Within r²SCAN+rVV10, NaAgBrCl in No. 187 is found to have an energy separation between the two highest valence bands of 1.04 eV.
Within r2SCAN meta-GGA, intermetallic Sc₂PtGa in No. 123 (constrained to the Sc₂CoGa lattice) (remark: doubtful: differences from other cells or methods may come from unequal k-meshes, smearings or other settings) is found to have a C44 of 78.51 GPa.
Within r²SCAN with HSE06 band edges, interstitial Li in Li2HfO3 in C2/c (remark: further charges may be stable) is found to have a number of unpaired spins in charge state +1 of 0.00 and a number of unpaired spins in charge state 0 of 1.
Within r2SCAN meta-GGA, Mo2IrB2 in Immm is found to have a real part of the dielectric constant at a wavelength of 633 nm of -1.7 and a dielectric loss factor ε″ at 633 nm wavelength of 29.